First-principles data

* FeAlSi2 (space group Cmcm): r²SCAN cell volume V 205.0 Å³, number of formula units Z 4
* LaI₃ (space group P6₃/m): PET-MAD-S 1.6 (machine-learned potential) unit cell volume 320.2 Å³, number of formula units Z 2
* Bi₂Ca₂Se₅ (space group P-3m1): vdW-DF-cx unit-cell volume (9 atoms) 245.2 Å³
* vacancy-ordered double perovskite Rb2PtCl6 (space group Fm-3m): PET-MAD-S 1.6 (machine-learned potential) conventional cell volume (Z = 4) 1001 Å³
* BaMn3S4 (space group Cmc21): r²SCAN unit cell volume (32 atoms) 740.2 Å³
* Sn₂MnTiO₈ (space group Immm): GGA-PBEsol unit cell volume 263.1 Å³, number of atoms in the cell 24, volume per atom 10.96 Å³
* Al₂NaKTe₄ (space group I422): r²SCAN+rVV10 cell volume V 484.3 Å³, number of formula units Z 2
* MgK₂GeO₄ (space group I-4): BLYP+U unit cell volume 267.1 Å³, number of formula units Z 2, volume per atom 16.69 Å³
* SnHgBa (space group P6₃/mmc): r²SCAN conventional cell volume 205.1 Å³, number of formula units Z 2
* YNiSi (space group P4/nmm): PET-OMat-S (machine-learned potential) unit cell volume (Z = 2) 106.2 Å³, volume per atom 17.69 Å³
* Y2PCl3 (space group P4/mmm): GGA-PBEsol cell volume V (6 atoms) 156.6 Å³, volume per atom 26.10 Å³
* ScSbSe₂Te (space group R3m): LDA unit cell volume (hexagonal axes, 15 atoms) 389.7 Å³
* Al₃Mg₂LiTe₇ (space group C2): r²SCAN volume of the conventional unit cell (52 atoms) 1662 Å³
* In₂LaBO₆ (space group R32): GGA-PBE unit cell volume (hexagonal axes) 394.9 Å³, number of atoms in the cell 30
* YbAu2 (space group I4/mmm): r²SCAN (remark: doubtful) unit cell volume 124.9 Å³, number of formula units Z 2
* Mo₃Ti₄ (space group R-3m): GGA-PBEsol conventional cell volume (hexagonal axes) 327.3 Å³, number of formula units Z 3